DFT results

[r²SCAN] Zr2AuGa2 (#127) (remark: metallic, and in good metals electrons carry most of the heat): ratio of bulk modulus to shear modulus = 1.57, longitudinal speed of sound = 5.16 km/s, v_t = 3.03 km/s, average elastic wave velocity v_m = 3.36 km/s, Θ_D = 379 K, minimum lattice thermal conductivity κ_min = 0.90 W/(m·K)
[r²SCAN] Sc3Ag2Sn4 (#12) (remark: metallic, and in good metals electrons carry most of the heat): ratio of bulk modulus to shear modulus = 2.15, longitudinal speed of sound = 3.97 km/s, v_t = 2.13 km/s, average elastic wave velocity v_m = 2.38 km/s, Θ_D = 249 K, minimum lattice thermal conductivity κ_min = 0.57 W/(m·K)
[r²SCAN] LaMg2Ga6 (Immm) (remark: metallic, and in good metals electrons carry most of the heat): ratio of bulk modulus to shear modulus = 1.86, longitudinal speed of sound = 4.50 km/s, v_t = 2.52 km/s, average elastic wave velocity v_m = 2.80 km/s, Θ_D = 305 K, minimum lattice thermal conductivity κ_min = 0.71 W/(m·K)
[r²SCAN] Y2NiPt4Al3 (P-4m2) (remark: metallic, and in good metals electrons carry most of the heat): ratio of bulk modulus to shear modulus = 3.59, longitudinal speed of sound = 4.39 km/s, v_t = 1.98 km/s, average elastic wave velocity v_m = 2.23 km/s, Θ_D = 255 K, minimum lattice thermal conductivity κ_min = 0.68 W/(m·K)
[r²SCAN] Sr2LaAu6 (#191) (remark: metallic, and in good metals electrons carry most of the heat): ratio of bulk modulus to shear modulus = 3.84, longitudinal speed of sound = 2.86 km/s, v_t = 1.26 km/s, average elastic wave velocity v_m = 1.42 km/s, Θ_D = 144 K, minimum lattice thermal conductivity κ_min = 0.35 W/(m·K)
[r²SCAN+rVV10] C9H7N7 (#7): ratio of bulk modulus to shear modulus = 2.63, longitudinal speed of sound = 4.16 km/s, v_t = 2.09 km/s, average elastic wave velocity v_m = 2.34 km/s, Θ_D = 331 K, minimum lattice thermal conductivity κ_min = 1.0 W/(m·K)
[r²SCAN] Ag6ZrF12 (R-3) (remark: metallic, and in good metals electrons carry most of the heat): ratio of bulk modulus to shear modulus = 6.14, longitudinal speed of sound = 3.63 km/s, v_t = 1.33 km/s, average elastic wave velocity v_m = 1.51 km/s, Θ_D = 181 K, minimum lattice thermal conductivity κ_min = 0.57 W/(m·K)
[r²SCAN] YCuSc4S8 (#160): ratio of bulk modulus to shear modulus = 2.71, longitudinal speed of sound = 5.91 km/s, v_t = 2.94 km/s, average elastic wave velocity v_m = 3.30 km/s, Θ_D = 351 K, minimum lattice thermal conductivity κ_min = 0.84 W/(m·K)
[r²SCAN] Sc4FeCo (#123) (remark: metallic, and in good metals electrons carry most of the heat): ratio of bulk modulus to shear modulus = 1.74, longitudinal speed of sound = 5.40 km/s, v_t = 3.08 km/s, average elastic wave velocity v_m = 3.42 km/s, Θ_D = 379 K, minimum lattice thermal conductivity κ_min = 0.89 W/(m·K)
[r²SCAN+U] Mn2ZrF8 (#82): ratio of bulk modulus to shear modulus = 2.42, longitudinal speed of sound = 5.66 km/s, v_t = 2.92 km/s, average elastic wave velocity v_m = 3.27 km/s, Θ_D = 422 K, minimum lattice thermal conductivity κ_min = 1.2 W/(m·K)
[r²SCAN+rVV10] Sr4Sb2S (Cmce): ratio of bulk modulus to shear modulus = 1.84, longitudinal speed of sound = 3.87 km/s, v_t = 2.17 km/s, average elastic wave velocity v_m = 2.42 km/s, Θ_D = 217 K, minimum lattice thermal conductivity κ_min = 0.42 W/(m·K)
[r²SCAN] Ca2NiCu3Ge4 (#115) (remark: metallic, and in good metals electrons carry most of the heat): ratio of bulk modulus to shear modulus = 2.81, longitudinal speed of sound = 4.70 km/s, v_t = 2.31 km/s, average elastic wave velocity v_m = 2.59 km/s, Θ_D = 300 K, minimum lattice thermal conductivity κ_min = 0.78 W/(m·K)
[r²SCAN] Ge2ON2 (Cmc21): ratio of bulk modulus to shear modulus = 0.78, longitudinal speed of sound = 5.23 km/s, v_t = 3.60 km/s, average elastic wave velocity v_m = 3.92 km/s, Θ_D = 495 K, minimum lattice thermal conductivity κ_min = 1.2 W/(m·K)
[r²SCAN] La2Rh4P3 (#119) (remark: metallic, and in good metals electrons carry most of the heat): ratio of bulk modulus to shear modulus = 2.44, longitudinal speed of sound = 5.47 km/s, v_t = 2.81 km/s, average elastic wave velocity v_m = 3.15 km/s, Θ_D = 359 K, minimum lattice thermal conductivity κ_min = 0.90 W/(m·K)
[r²SCAN] Y6Mg23C (#225) (remark: metallic, and in good metals electrons carry most of the heat): ratio of bulk modulus to shear modulus = 1.67, longitudinal speed of sound = 5.54 km/s, v_t = 3.20 km/s, average elastic wave velocity v_m = 3.55 km/s, Θ_D = 367 K, minimum lattice thermal conductivity κ_min = 0.80 W/(m·K)
[r²SCAN+rVV10] SnIr2S5 (P2/m): ratio of bulk modulus to shear modulus = 1.65, longitudinal speed of sound = 3.82 km/s, v_t = 2.21 km/s, average elastic wave velocity v_m = 2.45 km/s, Θ_D = 272 K, minimum lattice thermal conductivity κ_min = 0.64 W/(m·K)
[r²SCAN] FeCoNi6 (P4/mmm) (remark: metallic, and in good metals electrons carry most of the heat): ratio of bulk modulus to shear modulus = 2.10, longitudinal speed of sound = 6.22 km/s, v_t = 3.36 km/s, average elastic wave velocity v_m = 3.75 km/s, Θ_D = 505 K, minimum lattice thermal conductivity κ_min = 1.5 W/(m·K)
[r²SCAN] Sr3Zn2Al7 (#166) (remark: metallic, and in good metals electrons carry most of the heat): ratio of bulk modulus to shear modulus = 1.31, longitudinal speed of sound = 5.60 km/s, v_t = 3.45 km/s, average elastic wave velocity v_m = 3.80 km/s, Θ_D = 408 K, minimum lattice thermal conductivity κ_min = 0.90 W/(m·K)
[r²SCAN+U] Ca3Mn2O7 (#36): ratio of bulk modulus to shear modulus = 1.90, longitudinal speed of sound = 8.10 km/s, v_t = 4.51 km/s, average elastic wave velocity v_m = 5.02 km/s, Θ_D = 670 K, minimum lattice thermal conductivity κ_min = 1.9 W/(m·K)
[r²SCAN+rVV10] Rb4Al2S5 (#33): ratio of bulk modulus to shear modulus = 2.14, longitudinal speed of sound = 3.80 km/s, v_t = 2.04 km/s, average elastic wave velocity v_m = 2.28 km/s, Θ_D = 222 K, minimum lattice thermal conductivity κ_min = 0.47 W/(m·K)
[r²SCAN] FeSn2 (#12) (remark: metallic, and in good metals electrons carry most of the heat): ratio of bulk modulus to shear modulus = 2.40, longitudinal speed of sound = 3.44 km/s, v_t = 1.78 km/s, average elastic wave velocity v_m = 2.00 km/s, Θ_D = 214 K, minimum lattice thermal conductivity κ_min = 0.51 W/(m·K)
[r²SCAN] Sc4NiRh2Au (#166) (remark: metallic, and in good metals electrons carry most of the heat): ratio of bulk modulus to shear modulus = 3.19, longitudinal speed of sound = 4.87 km/s, v_t = 2.29 km/s, average elastic wave velocity v_m = 2.58 km/s, Θ_D = 298 K, minimum lattice thermal conductivity κ_min = 0.79 W/(m·K)
[r²SCAN] Zr3Ru2RhGa3 (#189) (remark: metallic, and in good metals electrons carry most of the heat): ratio of bulk modulus to shear modulus = 3.14, longitudinal speed of sound = 5.21 km/s, v_t = 2.46 km/s, average elastic wave velocity v_m = 2.77 km/s, Θ_D = 322 K, minimum lattice thermal conductivity κ_min = 0.86 W/(m·K)
[r²SCAN+rVV10] Sn4S5 (I4/m) (remark: metallic, and in good metals electrons carry most of the heat): ratio of bulk modulus to shear modulus = 2.43, longitudinal speed of sound = 4.15 km/s, v_t = 2.14 km/s, average elastic wave velocity v_m = 2.40 km/s, Θ_D = 247 K, minimum lattice thermal conductivity κ_min = 0.56 W/(m·K)
[r²SCAN+U] Sr4Y2Cu4Fe2O15 (#69): ratio of bulk modulus to shear modulus = 2.08, longitudinal speed of sound = 6.33 km/s, v_t = 3.43 km/s, average elastic wave velocity v_m = 3.83 km/s, Θ_D = 496 K, minimum lattice thermal conductivity κ_min = 1.4 W/(m·K)
[r²SCAN] Sr3Pt2Si4 (#12) (remark: metallic, and in good metals electrons carry most of the heat): ratio of bulk modulus to shear modulus = 1.77, longitudinal speed of sound = 4.75 km/s, v_t = 2.70 km/s, average elastic wave velocity v_m = 3.00 km/s, Θ_D = 313 K, minimum lattice thermal conductivity κ_min = 0.69 W/(m·K)
[r²SCAN+rVV10] Bi6MnSe10 (#166): ratio of bulk modulus to shear modulus = 1.73, longitudinal speed of sound = 2.95 km/s, v_t = 1.68 km/s, average elastic wave velocity v_m = 1.87 km/s, Θ_D = 184 K, minimum lattice thermal conductivity κ_min = 0.38 W/(m·K)
[r²SCAN] BaCa6 (#12) (remark: metallic, and in good metals electrons carry most of the heat): ratio of bulk modulus to shear modulus = 1.98, longitudinal speed of sound = 3.58 km/s, v_t = 1.97 km/s, average elastic wave velocity v_m = 2.19 km/s, Θ_D = 182 K, minimum lattice thermal conductivity κ_min = 0.33 W/(m·K)
[r²SCAN] Eu3Pd4As4 (#47) (remark: metallic, and in good metals electrons carry most of the heat): ratio of bulk modulus to shear modulus = 2.23, longitudinal speed of sound = 4.10 km/s, v_t = 2.17 km/s, average elastic wave velocity v_m = 2.43 km/s, Θ_D = 263 K, minimum lattice thermal conductivity κ_min = 0.62 W/(m·K)
[r²SCAN] Sc3Zr2Ni2 (#12) (remark: metallic, and in good metals electrons carry most of the heat): ratio of bulk modulus to shear modulus = 2.35, longitudinal speed of sound = 5.07 km/s, v_t = 2.64 km/s, average elastic wave velocity v_m = 2.95 km/s, Θ_D = 326 K, minimum lattice thermal conductivity κ_min = 0.79 W/(m·K)
[r²SCAN] Y2HfO5 (Pnma): ratio of bulk modulus to shear modulus = 2.13, longitudinal speed of sound = 6.27 km/s, v_t = 3.37 km/s, average elastic wave velocity v_m = 3.77 km/s, Θ_D = 469 K, minimum lattice thermal conductivity κ_min = 1.3 W/(m·K)
[r²SCAN] Sc3Ru2Ga4 (#12) (remark: metallic, and in good metals electrons carry most of the heat): ratio of bulk modulus to shear modulus = 1.92, longitudinal speed of sound = 5.41 km/s, v_t = 3.00 km/s, average elastic wave velocity v_m = 3.34 km/s, Θ_D = 387 K, minimum lattice thermal conductivity κ_min = 0.96 W/(m·K)